{"compound": "Cd2SeTe", "space_group": "P3m1", "method": "Stillinger-Weber (force field)", "unit-cell volume (8 atoms) [Å³]": 245.8}
{"compound": "tetragonal TlS", "space_group": "I4/mcm", "method": "GGA-PBEsol", "unit-cell volume (Z = 8) [Å³]": 405.1, "volume per atom [Å³]": 25.32}
{"compound": "ScZnAl", "space_group": "Immm", "method": "r²SCAN", "unit-cell volume [Å³]": 212.6, "number of atoms in the cell": 12}
{"compound": "Hf2ZnAl3", "space_group": "R-3m", "method": "LDA", "unit-cell volume (hexagonal axes) [Å³]": 290.9, "number of formula units Z": 3, "volume per atom [Å³]": 16.16}
{"compound": "RbErO2", "space_group": "R-3m", "method": "r²SCAN", "unit-cell volume (hexagonal axes) [Å³]": 199.2, "number of atoms in the cell": 12, "volume per atom [Å³]": 16.60}
{"compound": "Sr16CuCr7Sb8O48", "space_group": "I4/m", "method": "r²SCAN+U", "unit-cell volume (160 atoms) [Å³]": 1958}
{"compound": "Ga2SbS4", "space_group": "P4/nnc", "method": "r²SCAN+rVV10", "unit-cell volume [Å³]": 653.8, "number of atoms in the cell": 28}
{"compound": "Ti3VCN", "space_group": "Imm2", "method": "r²SCAN", "unit-cell volume (Z = 2) [Å³]": 149.6, "volume per atom [Å³]": 12.47}
{"compound": "Ti3CN2", "space_group": "Cmcm", "method": "r²SCAN", "unit-cell volume [Å³]": 232.3, "number of formula units Z": 4, "volume per atom [Å³]": 9.680}
{"compound": "post-perovskite CaRuO3", "method": "GGA-PBEsol", "unit-cell volume (Z = 4) [Å³]": 218.0}
{"compound": "Mg5SSe4", "space_group": "Immm", "method": "GGA-PBEsol", "unit-cell volume [Å³]": 393.2, "number of formula units Z": 2}
{"compound": "BaAl5", "space_group": "P6/mmm", "method": "GGA-PBEsol", "unit-cell volume [Å³]": 127.9, "number of formula units Z": 1}
{"compound": "La2CrNpS6", "space_group": "P21/c", "method": "r²SCAN", "unit-cell volume (20 atoms) [Å³]": 468.4}
{"compound": "SnRe2O6", "space_group": "C2/m", "method": "r²SCAN", "unit-cell volume (Z = 2) [Å³]": 197.8}
{"compound": "C15 TaV2", "space_group": "Fd-3m", "method": "AM05", "unit-cell volume [Å³]": 349.9, "number of atoms in the cell": 24}
{"compound": "Ca4Fe9O17", "space_group": "P1", "method": "r²SCAN+U+rVV10", "unit-cell volume (30 atoms) [Å³]": 349.8}